| Crystal | Space group | Case | Method | Remark | Result |
|---|---|---|---|---|---|
| aluminum nitride | - | carbon–sulfur defect pair (CN–SN) | PBE0 | - | binding energy of the complex for C_N^{+1} + S_N^{+1} → (C_N-S_N)^{+2} (positive means attraction) -0.05 eV; binding energy of the complex for C_N^{0} + S_N^{+1} → (C_N-S_N)^{+1} (positive means attraction) 0.25 eV; binding energy of the complex for C_N^{-1} + S_N^{+1} → (C_N-S_N)^{0} (positive means attraction) 0.58 eV |
| alpha-alumina | R-3c | gallium–vacancy defect pair (GaAl–VO) | DFT-HSE06 | - | binding energy of the complex for Fermi energy at the valence band edge (positive means attraction) 0.07 eV; binding energy of the complex for Fermi energy at mid-gap (positive means attraction) 1.29 eV; binding energy of the complex for neutral defects (positive means attraction) 1.29 eV |
| 3C-SiC | F-43m | B on Si's site next to a vacancy of Si | DFT-HSE06 | B_Si–v_Si can rearrange into a lower defect; v_Si can rearrange into a lower defect | binding energy of the complex for Fermi energy at the conduction band edge (positive means attraction) -0.26 eV |
| baddeleyite-type hafnium oxide | - | calcium–lutetium defect pair (CaHf–LuHf) | DFT-HSE06 | the host may rearrange around Ca_Hf–Lu_Hf(0); the host may rearrange around Ca_Hf(0) | binding energy of the complex for Ca_Hf^{0} + Lu_Hf^{0} → (Ca_Hf-Lu_Hf)^{0} (positive means attraction) 0.79 eV |